First-principles data

Task: estimate the r2SCAN+U result for Cs2VOF4·H2O [C2/c].
Answer: H 1s orbital occupancy per atom 0.3, DOS-weighted average of E − E_VBM over occupied H 1s states -8.64 eV, F 2p orbital occupancy per atom 5.7 and DOS-weighted average of E − E_VBM over occupied F 2p states -4.22 eV

Q: What does r2SCAN+rVV10 give for Pd(IO3)2 [Pbca]?
A: The Pd 4d orbital occupancy per atom is 8.5, the DOS-weighted average of E − E_VBM over occupied Pd 4d states is -1.52 eV, the I 5p orbital occupancy per atom is 2.2, the DOS-weighted average of E − E_VBM over occupied I 5p states is -6.21 eV, the O 2p orbital occupancy per atom is 4.8 and the DOS-weighted average of E − E_VBM over occupied O 2p states is -3.73 eV.

Task: estimate the r2SCAN meta-GGA result for TlBi(SeO4)2 [R-3].
Answer: Bi 6p orbital occupancy per atom 1.1, DOS-weighted average of E − E_VBM over occupied Bi 6p states -4.60 eV, Se 4p orbital occupancy per atom 1.4, DOS-weighted average of E − E_VBM over occupied Se 4p states -5.67 eV, O 2p orbital occupancy per atom 4.9 and DOS-weighted average of E − E_VBM over occupied O 2p states -2.65 eV

Task: estimate the r2SCAN+U result for MnGa2TeO8 [Cmmm].
Answer: Te 5s orbital occupancy per atom 0.7, DOS-weighted average of E − E_VBM over occupied Te 5s states -10.28 eV, Te 5p orbital occupancy per atom 1.2, DOS-weighted average of E − E_VBM over occupied Te 5p states -6.20 eV, O 2p orbital occupancy per atom 4.9 and DOS-weighted average of E − E_VBM over occupied O 2p states -3.08 eV

Task: estimate the r2SCAN+rVV10 result for Co2VTe3 [P2_1/m].
Answer: Te 5p orbital occupancy per atom 4.3 and mean energy of the filled tellurium 5p states measured from the Fermi level -3.57 eV

Q: What does r2SCAN meta-GGA give for Cu12AuGa3 [P4/mmm]?
A: The Ga 4p orbital occupancy per atom is 2.8 and the mean energy of the filled gallium 4p states measured from the Fermi level is -4.15 eV.

Task: estimate the r2SCAN meta-GGA result for Ti3Ni2Rh [P2/m].
Answer: Ti 3d orbital occupancy per atom 2.9, mean energy of the filled titanium 3d states measured from the Fermi level -2.35 eV, Ni 3d orbital occupancy per atom 8.8, mean energy of the filled nickel 3d states measured from the Fermi level -2.51 eV, Rh 4d orbital occupancy per atom 8.3 and mean energy of the filled rhodium 4d states measured from the Fermi level -3.57 eV

Q: What does r2SCAN meta-GGA give for Mg4CuGa5 [I4]?
A: The Cu 3d orbital occupancy per atom is 9.7, the mean energy of the filled copper 3d states measured from the Fermi level is -3.71 eV, the Ga 4s orbital occupancy per atom is 1.3, the mean energy of the filled gallium 4s states measured from the Fermi level is -6.15 eV, the Ga 4p orbital occupancy per atom is 2.7 and the mean energy of the filled gallium 4p states measured from the Fermi level is -3.08 eV.

Task: estimate the r2SCAN+U result for CdFeTeO6 [P4_2nm].
Answer: Te 5p orbital occupancy per atom 1.2, mean energy of the filled tellurium 5p states measured from the Fermi level -5.55 eV, O 2p orbital occupancy per atom 5.1 and mean energy of the filled oxygen 2p states measured from the Fermi level -2.69 eV

Task: estimate the r2SCAN+rVV10 result for Cs3AcO3 [Imma].
Answer: O 2p orbital occupancy per atom 5.0 and DOS-weighted average of E − E_VBM over occupied O 2p states -1.16 eV

Q: What does r2SCAN+rVV10 give for BaNbAs [P4/nmm]?
A: The Ba 5p orbital occupancy per atom is 6.0, the mean energy of the filled barium 5p states measured from the Fermi level is -14.20 eV, the Nb 4d orbital occupancy per atom is 4.4, the mean energy of the filled niobium 4d states measured from the Fermi level is -2.07 eV, the As 4s orbital occupancy per atom is 1.6 and the mean energy of the filled arsenic 4s states measured from the Fermi level is -11.11 eV.

Q: What does r2SCAN meta-GGA give for Pd5Sb2Se2 [C2/m]?
A: The Se 4p orbital occupancy per atom is 4.4 and the mean energy of the filled selenium 4p states measured from the Fermi level is -3.87 eV.

Task: estimate the r2SCAN meta-GGA result for Sc6NbTe2 [P-62m].
Answer: Te 5p orbital occupancy per atom 4.6 and mean energy of the filled tellurium 5p states measured from the Fermi level -4.75 eV

Q: What does r2SCAN meta-GGA give for LiPt2Al [I4/mmm]?
A: The Pt 5d orbital occupancy per atom is 9.1, the mean energy of the filled platinum 5d states measured from the Fermi level is -3.74 eV, the Al 3p orbital occupancy per atom is 2.3 and the mean energy of the filled aluminum 3p states measured from the Fermi level is -4.34 eV.

Task: estimate the r2SCAN meta-GGA result for VNi2PdPt [P2_1/m].
Answer: Pt 5d orbital occupancy per atom 8.9 and mean energy of the filled platinum 5d states measured from the Fermi level -4.21 eV

Task: estimate the r2SCAN meta-GGA result for Pd6SbTe2 [I4mm].
Answer: Te 5s orbital occupancy per atom 1.8, mean energy of the filled tellurium 5s states measured from the Fermi level -12.18 eV, Te 5p orbital occupancy per atom 4.1 and mean energy of the filled tellurium 5p states measured from the Fermi level -4.04 eV